Boltzmann equation in r2SCAN, with Mg's mass set to 209 run on Bi₂MgO₆ (magnesium bismuthate) (P4₂/mnm, No. 136), temperature: 300, grain: 50, mass of: Mg, mass: 209.0 finished: average lattice thermal conductivity at 300 K (BTE, r2SCAN) with the atomic mass of one element changed = 12.45 W/m·K, largest principal value of the r2SCAN BTE lattice thermal conductivity tensor at 300 K with the mass of one element artificially altered = 12.60 W/m·K, κ_lat along the lowest-conductivity axis (T = 300 K, BTE, r²SCAN, mass of one atomic species changed) = 12.14 W/m·K, κ_lat anisotropy ratio (max/min) at 300 K from the r2SCAN phonon BTE with mass substitution on a single element = 1.04, direction-averaged κ_L at 300 K without isotope scattering (r2SCAN phonon BTE, modified atomic mass for one element) = 13.01 W/m·K, mean fractional linewidth ⟨Γ/ω⟩ at T = 300 K from the phonon BTE (r2SCAN, one element assigned a different mass) = 1.12 %
Boltzmann equation in r2SCAN, with Ge's mass set to 118.7 run on HfGeO₄ (hafnium germanate) (Cmmm, No. 65), temperature: 300, grain: 20, mass of: Ge, mass: 118.7 finished: average lattice thermal conductivity at 300 K (BTE, r2SCAN) with the atomic mass of one element changed = 19.87 W/m·K, largest principal value of the r2SCAN BTE lattice thermal conductivity tensor at 300 K with the mass of one element artificially altered = 23.29 W/m·K, κ_lat along the lowest-conductivity axis (T = 300 K, BTE, r²SCAN, mass of one atomic species changed) = 15.63 W/m·K, κ_lat anisotropy ratio (max/min) at 300 K from the r2SCAN phonon BTE with mass substitution on a single element = 1.49, direction-averaged κ_L at 300 K without isotope scattering (r2SCAN phonon BTE, modified atomic mass for one element) = 20.14 W/m·K, mean fractional linewidth ⟨Γ/ω⟩ at T = 300 K from the phonon BTE (r2SCAN, one element assigned a different mass) = 2.00 %
Boltzmann equation in r2SCAN, with Pb's mass set to 72.6 run on BaO₆PbTe (P312, No. 149), temperature: 300, grain: 20, mass of: Pb, mass: 72.6 finished: average lattice thermal conductivity at 300 K (BTE, r2SCAN) with the atomic mass of one element changed = 4.11 W/m·K, largest principal value of the r2SCAN BTE lattice thermal conductivity tensor at 300 K with the mass of one element artificially altered = 4.67 W/m·K, κ_lat along the lowest-conductivity axis (T = 300 K, BTE, r²SCAN, mass of one atomic species changed) = 2.99 W/m·K, κ_lat anisotropy ratio (max/min) at 300 K from the r2SCAN phonon BTE with mass substitution on a single element = 1.56, direction-averaged κ_L at 300 K without isotope scattering (r2SCAN phonon BTE, modified atomic mass for one element) = 4.13 W/m·K, mean fractional linewidth ⟨Γ/ω⟩ at T = 300 K from the phonon BTE (r2SCAN, one element assigned a different mass) = 1.45 %
Boltzmann equation in r2SCAN, with Sc's mass set to 175 run on S₄Sc₂Sr (Pnma, No. 62), temperature: 300, mass of: Sc, mass: 175.0 finished: average lattice thermal conductivity at 300 K (BTE, r2SCAN) with the atomic mass of one element changed = 3.19 W/m·K, largest principal value of the r2SCAN BTE lattice thermal conductivity tensor at 300 K with the mass of one element artificially altered = 4.55 W/m·K, κ_lat along the lowest-conductivity axis (T = 300 K, BTE, r²SCAN, mass of one atomic species changed) = 2.37 W/m·K, κ_lat anisotropy ratio (max/min) at 300 K from the r2SCAN phonon BTE with mass substitution on a single element = 1.92, direction-averaged κ_L at 300 K without isotope scattering (r2SCAN phonon BTE, modified atomic mass for one element) = 3.20 W/m·K, mean fractional linewidth ⟨Γ/ω⟩ at T = 300 K from the phonon BTE (r2SCAN, one element assigned a different mass) = 1.95 %
Boltzmann equation in r2SCAN, with Ca's mass set to 137.3 run on Ca₂O₄Zr (Pbam, No. 55), temperature: 300, mass of: Ca, mass: 137.3 finished: average lattice thermal conductivity at 300 K (BTE, r2SCAN) with the atomic mass of one element changed = 7.18 W/m·K, largest principal value of the r2SCAN BTE lattice thermal conductivity tensor at 300 K with the mass of one element artificially altered = 10.05 W/m·K, κ_lat along the lowest-conductivity axis (T = 300 K, BTE, r²SCAN, mass of one atomic species changed) = 5.68 W/m·K, κ_lat anisotropy ratio (max/min) at 300 K from the r2SCAN phonon BTE with mass substitution on a single element = 1.77, direction-averaged κ_L at 300 K without isotope scattering (r2SCAN phonon BTE, modified atomic mass for one element) = 7.29 W/m·K, mean fractional linewidth ⟨Γ/ω⟩ at T = 300 K from the phonon BTE (r2SCAN, one element assigned a different mass) = 2.49 %